Simulation summary

[r2SCAN+rVV10] ordered Hg0.5Zn0.5Se0.5S0.5 (R3m): phonon free energy F_ph(50 K) = 26 meV/atom, phonon free energy F_ph(100 K) = 19 meV/atom, phonon free energy F_ph(298 K) = -44 meV/atom, phonon free energy F_ph(600 K) = -200 meV/atom, phonon free energy F_ph(1000 K) = -466 meV/atom
[r2SCAN+U] Cr(PO4)F (C2/c): phonon free energy F_ph(50 K) = 87 meV/atom, phonon free energy F_ph(100 K) = 86 meV/atom, phonon free energy F_ph(200 K) = 80 meV/atom, phonon free energy F_ph(298 K) = 67 meV/atom, phonon free energy F_ph(600 K) = -4 meV/atom, phonon free energy F_ph(1000 K) = -150 meV/atom
[r2SCAN meta-GGA] Ba6ZrO8 (Fm-3m): phonon free energy F_ph(50 K) = 38 meV/atom, phonon free energy F_ph(100 K) = 35 meV/atom, phonon free energy F_ph(200 K) = 17 meV/atom, phonon free energy F_ph(298 K) = -11 meV/atom, phonon free energy F_ph(600 K) = -137 meV/atom, phonon free energy F_ph(1000 K) = -363 meV/atom
[r2SCAN meta-GGA] Ag6MgF8 (R-3): phonon free energy F_ph(50 K) = 33 meV/atom, phonon free energy F_ph(100 K) = 27 meV/atom, phonon free energy F_ph(200 K) = 6 meV/atom, phonon free energy F_ph(298 K) = -26 meV/atom, phonon free energy F_ph(600 K) = -166 meV/atom, phonon free energy F_ph(1000 K) = -410 meV/atom
[r2SCAN+rVV10] BaAs2P (C2/m): phonon free energy F_ph(50 K) = 30 meV/atom, phonon free energy F_ph(100 K) = 25 meV/atom, phonon free energy F_ph(200 K) = 3 meV/atom, phonon free energy F_ph(298 K) = -30 meV/atom, phonon free energy F_ph(600 K) = -173 meV/atom, phonon free energy F_ph(1000 K) = -422 meV/atom
[r2SCAN meta-GGA] BiPdSbO6 (P312): phonon free energy F_ph(50 K) = 67 meV/atom, phonon free energy F_ph(100 K) = 65 meV/atom, phonon free energy F_ph(200 K) = 55 meV/atom, phonon free energy F_ph(298 K) = 38 meV/atom, phonon free energy F_ph(600 K) = -51 meV/atom, phonon free energy F_ph(1000 K) = -223 meV/atom
[r2SCAN+rVV10] Y3BiS6 (R-3): phonon free energy F_ph(50 K) = 34 meV/atom, phonon free energy F_ph(100 K) = 30 meV/atom, phonon free energy F_ph(200 K) = 12 meV/atom, phonon free energy F_ph(298 K) = -17 meV/atom, phonon free energy F_ph(600 K) = -147 meV/atom, phonon free energy F_ph(1000 K) = -379 meV/atom
[r2SCAN meta-GGA] RhAsO4 (I41md): phonon free energy F_ph(50 K) = 79 meV/atom, phonon free energy F_ph(100 K) = 78 meV/atom, phonon free energy F_ph(200 K) = 72 meV/atom, phonon free energy F_ph(298 K) = 59 meV/atom, phonon free energy F_ph(600 K) = -14 meV/atom, phonon free energy F_ph(1000 K) = -164 meV/atom
[r2SCAN+U] MgMn2(PO4)2 (P-1): phonon free energy F_ph(50 K) = 86 meV/atom, phonon free energy F_ph(100 K) = 85 meV/atom, phonon free energy F_ph(200 K) = 77 meV/atom, phonon free energy F_ph(298 K) = 63 meV/atom, phonon free energy F_ph(600 K) = -13 meV/atom, phonon free energy F_ph(1000 K) = -165 meV/atom
[r2SCAN+U] O'3-sodium nickel dioxide: phonon free energy F_ph(50 K) = 66 meV/atom, phonon free energy F_ph(100 K) = 65 meV/atom, phonon free energy F_ph(200 K) = 59 meV/atom, phonon free energy F_ph(298 K) = 45 meV/atom, phonon free energy F_ph(600 K) = -35 meV/atom, phonon free energy F_ph(1000 K) = -196 meV/atom
[r2SCAN+rVV10] Mn2HfTe4 (C2/m): phonon free energy F_ph(50 K) = 19 meV/atom, phonon free energy F_ph(100 K) = 13 meV/atom, phonon free energy F_ph(200 K) = -15 meV/atom, phonon free energy F_ph(298 K) = -55 meV/atom, phonon free energy F_ph(600 K) = -220 meV/atom, phonon free energy F_ph(1000 K) = -499 meV/atom
[r2SCAN meta-GGA] Ni3Sn4 (C2/m): phonon free energy F_ph(50 K) = 26 meV/atom, phonon free energy F_ph(100 K) = 22 meV/atom, phonon free energy F_ph(200 K) = 0.0 meV/atom, phonon free energy F_ph(298 K) = -32 meV/atom, phonon free energy F_ph(600 K) = -176 meV/atom, phonon free energy F_ph(1000 K) = -427 meV/atom
[r2SCAN meta-GGA] AuBe5-type HfNi5: phonon free energy F_ph(50 K) = 35 meV/atom, phonon free energy F_ph(100 K) = 32 meV/atom, phonon free energy F_ph(200 K) = 15 meV/atom, phonon free energy F_ph(298 K) = -12 meV/atom, phonon free energy F_ph(600 K) = -138 meV/atom, phonon free energy F_ph(1000 K) = -364 meV/atom
[r2SCAN meta-GGA] Rb3GaO3 (C2/m): phonon free energy F_ph(50 K) = 40 meV/atom, phonon free energy F_ph(100 K) = 35 meV/atom, phonon free energy F_ph(200 K) = 15 meV/atom, phonon free energy F_ph(298 K) = -15 meV/atom, phonon free energy F_ph(600 K) = -147 meV/atom, phonon free energy F_ph(1000 K) = -380 meV/atom
[r2SCAN+rVV10] 2H-tantalum(IV) selenide (P63/mmc): phonon free energy F_ph(50 K) = 30 meV/atom, phonon free energy F_ph(100 K) = 26 meV/atom, phonon free energy F_ph(200 K) = 6 meV/atom, phonon free energy F_ph(298 K) = -24 meV/atom, phonon free energy F_ph(1000 K) = -401 meV/atom
[r2SCAN+U] VB2O4 (C2/c): phonon free energy F_ph(50 K) = 115 meV/atom, phonon free energy F_ph(100 K) = 115 meV/atom, phonon free energy F_ph(200 K) = 112 meV/atom, phonon free energy F_ph(298 K) = 105 meV/atom, phonon free energy F_ph(600 K) = 57 meV/atom, phonon free energy F_ph(1000 K) = -56 meV/atom
[r2SCAN meta-GGA] Sr2Zn2O2SeS (P3m1): phonon free energy F_ph(50 K) = 39 meV/atom, phonon free energy F_ph(100 K) = 36 meV/atom, phonon free energy F_ph(200 K) = 19 meV/atom, phonon free energy F_ph(298 K) = -8 meV/atom, phonon free energy F_ph(600 K) = -132 meV/atom, phonon free energy F_ph(1000 K) = -355 meV/atom
[r2SCAN meta-GGA] Sr2CaAlO4F (Fmmm): phonon free energy F_ph(50 K) = 58 meV/atom, phonon free energy F_ph(100 K) = 56 meV/atom, phonon free energy F_ph(200 K) = 45 meV/atom, phonon free energy F_ph(298 K) = 25 meV/atom, phonon free energy F_ph(600 K) = -72 meV/atom, phonon free energy F_ph(1000 K) = -258 meV/atom
[r2SCAN meta-GGA] BaCaAlF7 (P2/c): phonon free energy F_ph(50 K) = 54 meV/atom, phonon free energy F_ph(100 K) = 51 meV/atom, phonon free energy F_ph(200 K) = 40 meV/atom, phonon free energy F_ph(298 K) = 19 meV/atom, phonon free energy F_ph(600 K) = -82 meV/atom, phonon free energy F_ph(1000 K) = -272 meV/atom
[r2SCAN meta-GGA] KSbO3-type La3Ir3O11: phonon free energy F_ph(50 K) = 62 meV/atom, phonon free energy F_ph(100 K) = 60 meV/atom, phonon free energy F_ph(200 K) = 50 meV/atom, phonon free energy F_ph(298 K) = 32 meV/atom, phonon free energy F_ph(600 K) = -60 meV/atom, phonon free energy F_ph(1000 K) = -237 meV/atom
[r2SCAN meta-GGA] β-plumbic oxide (P42/mnm): phonon free energy F_ph(50 K) = 55 meV/atom, phonon free energy F_ph(100 K) = 52 meV/atom, phonon free energy F_ph(200 K) = 39 meV/atom, phonon free energy F_ph(298 K) = 17 meV/atom, phonon free energy F_ph(600 K) = -88 meV/atom, phonon free energy F_ph(1000 K) = -283 meV/atom
[r2SCAN meta-GGA] MgNb2S4 (Pnnm): phonon free energy F_ph(50 K) = 50 meV/atom, phonon free energy F_ph(100 K) = 48 meV/atom, phonon free energy F_ph(200 K) = 39 meV/atom, phonon free energy F_ph(298 K) = 20 meV/atom, phonon free energy F_ph(600 K) = -77 meV/atom, phonon free energy F_ph(1000 K) = -264 meV/atom
[r2SCAN meta-GGA] Hf2Ge (I4/mcm): phonon free energy F_ph(50 K) = 27 meV/atom, phonon free energy F_ph(100 K) = 23 meV/atom, phonon free energy F_ph(200 K) = 3 meV/atom, phonon free energy F_ph(298 K) = -29 meV/atom, phonon free energy F_ph(600 K) = -170 meV/atom, phonon free energy F_ph(1000 K) = -416 meV/atom
[r2SCAN meta-GGA] Na2Y2O(BO3)2 (P21/c): phonon free energy F_ph(50 K) = 83 meV/atom, phonon free energy F_ph(100 K) = 82 meV/atom, phonon free energy F_ph(200 K) = 73 meV/atom, phonon free energy F_ph(298 K) = 57 meV/atom, phonon free energy F_ph(600 K) = -24 meV/atom, phonon free energy F_ph(1000 K) = -184 meV/atom